Computed values

[HISS] gamma-manganese dioxide in #12 (remark: not the ground state): total spin moment per formula unit = 3.0 μB
[r2SCAN meta-GGA] Zn3WO6 in #146: total magnetic moment = 0.00 μB/formula unit
[DFT (PBEsol)] CoPd4Ni8 in C2/m (remark: another spin order may be lower): total magnetic moment = 8.41 μB per formula unit
[r2SCAN meta-GGA] γ′-Ni3Ga: total magnetic moment = 0.95 μB/formula unit
[r2SCAN meta-GGA] LaYO2(O2) in #11: M_tot = 0.00 μB per formula unit
[DFT (PBEsol)] LaIrAs in #109: magnetic moment = 0.00 μB per formula unit
[HSE06 hybrid DFT] Ca4Ta2O9 in #14: net magnetic moment = 0.00 μB/formula unit
[DFT (PBEsol)] CaNi2Se4 in #227 (remark: another spin order may be lower): total spin moment per formula unit = 1.03 μB
[r²SCAN+rVV10] TlGeCl3 in P212121: net moment m per formula unit = 0.00 Bohr magnetons
[r²SCAN+rVV10] CsAg3MgTe3 in #25: magnetic moment = 0.00 μB per formula unit
[r²SCAN+rVV10] C14H14Cl2CoN4 in #4: magnetic moment = 3.00 μB per formula unit
[PBEsol+SOC] Sc2Mn2CoAl in #12 (remark: another spin order may be lower): total magnetic moment = 1.71 μB per formula unit